Computed values

AuGeBi (C2) by r2SCAN+rVV10 → conventional cell volume (12 atoms) 308.2 Å³, volume per atom 25.68 Å³
PtCs2Br2Cl2 (Pmm2) by r2SCAN+rVV10 → cell volume V (Z = 1) 264.9 Å³